Computed values

DFT-r2SCAN gives Ti2NiB2 (space group Cmmm) an interband ε2 (0.5 eV) of 47, an interband ε2 (0.75 eV) of 29, an interband ε2 (1 eV) of 19, an interband ε2 (1.25 eV) of 21, an interband ε2 (1.5 eV) of 18 and an interband ε2 (2 eV) of 19.

DFT-r2SCAN gives Al2NaRbSi2 (space group P4mm) an interband ε2 (0.5 eV) of 0.56, an interband ε2 (0.75 eV) of 3.2, an interband ε2 (1 eV) of 1.9, an interband ε2 (1.25 eV) of 1.8, an interband ε2 (1.5 eV) of 2.8 and an interband ε2 (2 eV) of 10.